Calculated properties

Calculations on MgPbZnSnTe4 (P2/m, #10) with revTPSS (remark: doubtful: it includes the strain energy of another functional's geometry) yield a formation energy of -0.4 eV atom⁻¹.
Calculations on NiRuAl3 (Cmcm, #63) with DFT-PBEsol yield a formation energy of -0.5 eV atom⁻¹.
With DFT (r2SCAN), we obtain for Ru2ZrSi (Cmcm, #63) a formation energy of -0.7 eV atom⁻¹.
With r2SCAN+rVV10, we obtain for Cs2Cd3Te4 (Pnma, #62) a formation energy of -0.9 eV atom⁻¹.
With hybrid DFT (HSE06), we obtain for BaGeAs (P-6m2, #187) (remark: doubtful: it includes the strain energy of another functional's geometry) a formation energy of -0.7 eV atom⁻¹.
With DFT (r2SCAN), we obtain for BaCuGe (Pnma, #62) a formation energy of -0.4 eV atom⁻¹.
With DFT (r2SCAN), we obtain for Ba4Ca5 (I4/mmm, #139) a formation energy of 0.0 eV atom⁻¹.
Calculations on Pd5ZnSe (P4/mmm, #123) with r2SCAN+D3(BJ)-ATM yield a formation energy of -0.3 eV atom⁻¹.
With DFT-PBEsol, we obtain for K2NaTlI4 (P2/m, #10) a formation energy of -1.3 eV atom⁻¹.
Calculations on C2H9N4S4P (Cc) with HSE06+D3(BJ) (remark: doubtful: it includes the strain energy of another functional's geometry) yield a formation energy of -0.3 eV atom⁻¹.
With r2SCAN+U, we obtain for CoGaGeO5 (P-1, #2) a formation energy of -1.8 eV atom⁻¹.
Calculations on Ba3LuRuIrO9 (P6_3mc, #186) with DFT (r2SCAN) yield a formation energy of -2.5 eV atom⁻¹.